compound  space group  functional  remark  result
cubic Cd<sub>2</sub>MnReO<sub>6</sub>  Fm-3m  DFT (r2SCAN)  doubtful  unit cell volume (Z = 4) 469.6 Å³; volume per atom 11.74 Å³
RbIr2P2  I4/mmm  r²SCAN+rVV10  -  cell volume 208.1 Å³; number of atoms in the cell 10
monoclinic Ga<sub>4</sub>AlN<sub>5</sub>  C2/m  DFT-PBE  -  unit cell volume 189.8 Å³; number of formula units Z 2
tetragonal Li<sub>4</sub>WO<sub>4</sub>  I4/m  DFT-PBE  -  unit-cell volume 188.8 Å³; number of atoms in the cell 18
monoclinic KCO<sub>2</sub>(NO<sub>3</sub>)  Cm  DFT (r2SCAN)  -  unit cell volume 249.8 Å³; number of formula units Z 2
cubic AlLaO<sub>3</sub>  Pm-3m  r²SCAN+rVV10  -  unit-cell volume 53.83 Å³; number of formula units Z 1; volume per atom 10.77 Å³
tetragonal Mg<sub>2</sub>NiRh  P4/mmm  DFT (r2SCAN)  -  cell volume V 57.00 Å³; number of formula units Z 1
Ga-1212 (Sr<sub>2</sub>YCu<sub>2</sub>GaO<sub>7</sub>)  -  DFT (r2SCAN)  -  cell volume 671.8 Å³; number of atoms in the cell 52; volume per atom 12.92 Å³